Calculated properties

According to MACE-MPA-0 (machine-learned potential), orthorhombic SrSc$_{2}$O$_{4}$ (#40) has a volume of the unit cell (28 atoms) of 494.7 Å³. At the rVV10 level, Bi2Se3 (P-3m1) shows a volume of the unit cell (5 atoms) of 153.4 Å³ and a volume per atom of 30.69 Å³. According to rev-vdW-DF2, rhombohedral Hf$_{3}$S$_{2}$SeTe$_{3}$ (#146) has a volume of the unit cell (hexagonal axes, 27 atoms) of 726.5 Å³. At the HSE06 level, La4Al6O15 (C2/c) shows a volume of the unit cell (Z = 4) of 1356 Å³. According to r2SCAN, tetragonal TiPd$_{2}$In (#123) has a volume of the unit cell (Z = 1) of 66.81 Å³. At the PET-MAD-S 1.6+D3(BJ) (machine-learned potential) level, double perovskite CaHe$_{2}$ZrF$_{6}$ shows a volume of the unit cell of 629.3 Å³, a number of formula units Z of 4 and a volume per atom of 15.73 Å³. According to rigid-ion Morse (force field), orthorhombic SnSiO$_{4}$ (#47) has a volume of the unit cell (12 atoms) of 122.0 Å³. At the PBEsol level, tetragonal ScPdCuGe$_{2}$ (#119) shows a volume of the unit cell (Z = 2) of 161.1 Å³. According to HSE06, monoclinic Li$_{3}$Ba$_{5}$Ag$_{2}$Te$_{5}$F$_{5}$ (#13) has a volume of the unit cell (40 atoms) of 997.2 Å³. According to PBEsol, SnC (P63mc) has a volume of the unit cell of 126.8 Å³ and a number of atoms in the cell of 8. At the r2SCAN level, orthorhombic Na$_{2}$Pd$_{3}$ (#71) shows a volume of the unit cell of 202.5 Å³ and a number of atoms in the cell of 10. According to r2SCAN, Cd5SSe4 (R3m) has a volume of the unit cell (hexagonal axes) of 843.8 Å³ and a number of formula units Z of 3. At the r2SCAN level, orthorhombic CsLiZrS$_{3}$ (#63) shows a volume of the unit cell of 591.6 Å³ and a number of atoms in the cell of 24. According to r2SCAN+rVV10, tetragonal V$_{2}$O$_{5}$ (#85) has a volume of the unit cell (14 atoms) of 168.3 Å³ and a volume per atom of 12.02 Å³. According to LDA, trigonal InGa$_{2}$N$_{3}$ (#156) has a volume of the unit cell of 150.3 Å³, a number of formula units Z of 2 and a volume per atom of 12.53 Å³. According to PBEsol, monoclinic YFeF$_{6}$ (#12) has a volume of the unit cell (Z = 2) of 224.8 Å³. At the optB86b-vdW level, trigonal CsSi$_{2}$ (#164) shows a volume of the unit cell (Z = 1) of 85.08 Å³. At the r2SCAN+rVV10 level, monoclinic TlSnF$_{7}$ (#4) shows a volume of the unit cell of 248.0 Å³, a number of atoms in the cell of 18 and a volume per atom of 13.78 Å³. According to r2SCAN, orthorhombic AlGe$_{2}$MoN$_{5}$ (#36) has a volume of the unit cell (72 atoms) of 785.5 Å³. At the r2SCAN+U level, rhombohedral Tl$_{2}$Ni$_{3}$F$_{8}$ (#166) shows a volume of the unit cell (hexagonal axes, 39 atoms) of 631.8 Å³. According to LDA, orthorhombic HoErOsB$_{6}$ (#55) has a volume of the unit cell of 362.9 Å³, a number of atoms in the cell of 36 and a volume per atom of 10.08 Å³. At the MACE-MPA-0 (machine-learned potential) level, hexagonal Mg$_{3}$ZnSe$_{4}$ (#187) shows a volume of the unit cell of 197.9 Å³, a number of atoms in the cell of 8 and a volume per atom of 24.73 Å³. At the MS2 level, half-Heusler CoNbSb shows a volume of the unit cell (Z = 4) of 205.6 Å³. According to HSE06, La4ScGa3O12 (P-1) has a volume of the unit cell of 243.4 Å³, a number of atoms in the cell of 20 and a volume per atom of 12.17 Å³.